Computed values

D03 GaFe3 (Fm-3m, #225) / HISS / magnetic moment 8.93 μB per formula unit
orthorhombic ZrCuNaS3 (Pnma, #62) / DFT-r2SCAN / magnetic moment 0.00 μB per formula unit
triclinic SiIF7 (P-1, #2) / r2SCAN+D4 / magnetic moment 0.00 μB per formula unit
tetragonal InCd2LiTe4 (I-4, #82) / DFT-HSE06 / magnetic moment 0.00 μB per formula unit
trigonal Mn2BaF6 (P-31m, #162) / LDA+U / magnetic moment 10.00 μB per formula unit
tetragonal RuRb2Cl4Br2 (I4/mmm, #139) / AM05 (remark: other calculations of this phase find no net moment) / magnetic moment 2.00 μB per formula unit
rhombohedral Ti2HfN2 (R-3m, #166) / DFT-r2SCAN / magnetic moment 0.00 μB per formula unit
hexagonal RuScAs (P-62m, #189) / r2SCAN+rVV10 / magnetic moment 0.00 μB per formula unit
trigonal SnHf2S5 (P3m1, #156) / DFT-PBE / magnetic moment 0.00 μB per formula unit
Li3Rh2Ga (Fddd) / DFT-r2SCAN / magnetic moment 0.00 μB per formula unit
Nb2N3 (Immm) / DFT-r2SCAN / magnetic moment 0.00 μB per formula unit
monoclinic MnLa3LiO7 (P21/m, #11) / DFT-r2SCAN / magnetic moment 0.00 μB per formula unit
monoclinic InP4N6 (C2/m, #12) / DFT-r2SCAN / magnetic moment 0.00 μB per formula unit
LaPt4Ga (Cmmm) / DFT-r2SCAN / magnetic moment 0.00 μB per formula unit
triclinic Zn7Hg8AgO16 (P-1, #2) / r2SCANh / magnetic moment 0.00 μB per formula unit
tetragonal CuAuNi2 (P4mm, #99) / WC (remark: another spin order may be lower) / magnetic moment 0.98 μB per formula unit
tetragonal RhNi2FeN (P4/mmm, #123) / DFT-r2SCAN / magnetic moment 5.11 μB per formula unit
rhombohedral Au3TlS2 (R-3m, #166) / r2SCAN+rVV10 / magnetic moment 0.00 μB per formula unit
monoclinic lithium perrhenate (P2/c, #13) / DFT-r2SCAN / magnetic moment 0.00 μB per formula unit
tetragonal AlTlAu2Th (P4/nmm, #129) / DFT-r2SCAN / magnetic moment 0.00 μB per formula unit
cubic MnCrVGe (F-43m, #216) / DFT-PBEsol (remark: doubtful) / magnetic moment 1.92 μB per formula unit
hexagonal PbAgCa (P-6m2, #187) / DFT-r2SCAN / magnetic moment 0.00 μB per formula unit
hexagonal CuCo (P-6m2, #187) / DFT-PBE / magnetic moment 1.59 μB per formula unit
monoclinic Cu2Rb6F9 (Cm, #8) / DFT-PBE / magnetic moment 1.00 μB per formula unit